DFT results

Compound & Space group & Functional & Remark & Total magnetic moment [μB per formula unit] \\
\hline
monoclinic CoFI & P2$_{1}$/m & r²SCAN+rVV10 & another spin order may be lower & 3.0 \\
triclinic Co$_{3}$O$_{5}$ & P$\bar{1}$ & PBE+U & - & 0.00 \\
orthorhombic UTeI & Pmmn & r²SCAN+rVV10 & - & 0.00 \\
tetragonal Co$_{4}$GeP$_{8}$ & I4$_{1}$/a & PBE & - & 0.00 \\
cubic VIr & Pm$\bar{3}$m & LDA & - & 0.98 \\
CaZrMn2Co2 & Imm2 & LDA & another spin order may be lower & 3.75 \\
cubic zirconia & Fm$\bar{3}$m & r²SCAN+rVV10 & - & 0.00 \\
Nb3Mo7 & P4/mmm & r2SCAN & - & 0.00 \\